Formula  Space group  System  Functional  Remark  Result
Li$_{3}$AgSi$_{2}$O$_{6}$  P2$_{1}$  -  hybrid DFT (HSE06)  -  average volume per atom 11.0 Å3/atom
Sb$_{4}$TeSe$_{3}$Cl$_{4}$  P3m1  at the lattice parameters of Sb$_{4}$TeSe$_{3}$Br$_{4}$  TM  -  m$_{h}$* (harmonic average over directions) 1.204 m₀
TiFeSn  Pnma  -  DFT (r2SCAN)  -  bulk modulus K 103 GPa
CrSb3(PO4)6  R3  at 300 K  r²SCAN+U  -  median mean free path Λ of thermal energy carriers 14 nm; median v$_{g}$ of heat-carrying phonons 3.0 km/s; median τ of heat-carrying phonons 3.6 ps
C$_{19}$H$_{13}$Br$_{2}$N$_{3}$O$_{2}$  C2/c  -  r²SCAN+rVV10  -  effective hole mass 2° away from the [10$\bar{1}$] direction 2.3 m₀; effective hole mass 7° away from the [101] direction 15 m₀
β-Ga$_{2}$O$_{3}$  C2/m  Cr interstitial, in the growth regime where the defect forms most readily  r²SCAN with HSE06 band edges  further charges may be stable  defect formation energy at the valence band maximum (q = +6) -6.26 eV; defect formation energy at the valence band maximum (q = +5) -6.35 eV; defect formation energy at the valence band maximum (q = +4) -6.76 eV; defect formation energy at the valence band maximum (q = +3) -5.80 eV; defect formation energy at the valence band maximum (q = +2) -1.88 eV
Ca$_{4}$OCl$_{6}$  P6$_{3}$mc  -  DFT (r2SCAN)  -  electronic contribution to the dielectric constant 3.09; vibrational part of the static dielectric constant 6.66; real part of the refractive index 1.76; Δn 0.010; sub-bandgap reflectance 0.076; high-frequency polarizability α$_{∞}$ 23.8 Å³ per formula unit
rock-salt CaO  Fm-3m  +3% shear strain between [110] and [001]  DFT (PBEsol)  -  lowest zone-center optical phonon frequency (negative if imaginary) 271.8 cm⁻¹
CuGeAsTe  R3m  -  DFT (r2SCAN)  -  mean free path above which phonons carry half of the heat at room temperature (Boltzmann transport, r²SCAN) 66.0 nm; r2SCAN four-phonon scattering fraction for heat-carrying modes at room temperature 11.5 %
CsLiFe2Cl8  C2/m  -  r²SCAN+U+rVV10  -  average volume per atom 28.2 Å3/atom
ScMg$_{3}$Pt$_{12}$  P4/mmm  -  DFT (r2SCAN)  -  average volume per atom 15.3 Å3/atom
orthorhombic CaTa$_{2}$O$_{6}$  -  -  DFT (r2SCAN)  -  temperature derivative of thermal pressure in the a direction at room temperature 2.5 MPa/K; thermal pressure slope ∂P$_{th}$/∂T along b at room temperature 4.1 MPa/K; thermal pressure slope ∂P$_{th}$/∂T along c at room temperature 3.3 MPa/K